Computed values

Crystal, Space group, Theory, Result
rhombohedral Mg1 Sb2 Te4, R-3m, r²SCAN+rVV10, exfoliation energy normalised by in-plane area 19.2 meV/Å²; layer exfoliation energy (ΔE_exf) 44 meV/atom; ionisation energy I of the free-standing layer 4.95 eV
Mg2ScI6, C2/m, r²SCAN+rVV10, exfoliation energy normalised by in-plane area 12.7 meV/Å²; layer exfoliation energy (ΔE_exf) 63 meV/atom; work function W of the 2D sheet 3.38 eV; overall nucleus-to-nucleus thickness of the 2D sheet 3.44 Å; bulk layer spacing d 6.88 Å
SiAsSe, Pnna, r²SCAN+rVV10, exfoliation energy normalised by in-plane area 17.5 meV/Å²; layer exfoliation energy (ΔE_exf) 71 meV/atom; ionisation energy I of the free-standing layer 5.94 eV; electron affinity (EA) of a single layer 3.41 eV
β-GaS, P63/mmc, vdW-DF3-opt2, exfoliation energy normalised by in-plane area 17.0 meV/Å²; IP of the freestanding monolayer 6.475 eV; net magnetic moment per unit area of a freestanding monolayer 0 μB per nm²; calculated smallest direct bandgap minus fundamental bandgap of an isolated layer 0.12 eV; calculated E_g(monolayer) − E_g(bulk) 1.02 eV
Ga2S3, R-3m, r²SCAN+rVV10, exfoliation energy normalised by in-plane area 18.2 meV/Å²; IP of the freestanding monolayer 6.882 eV; net magnetic moment per unit area of a freestanding monolayer 0 μB per nm²; calculated smallest direct bandgap minus fundamental bandgap of an isolated layer 0.34 eV; calculated E_g(monolayer) − E_g(bulk) 0.35 eV
trigonal bismuth hafnium selenide BiHfSe, P3m1, r²SCAN+rVV10, exfoliation energy normalised by in-plane area 24.0 meV/Å²; layer exfoliation energy (ΔE_exf) 91 meV/atom; monolayer DOS at E_F 0.49 per eV per atom; vacuum potential jump across the isolated layer 0.31 eV; overall nucleus-to-nucleus thickness of the 2D sheet 3.83 Å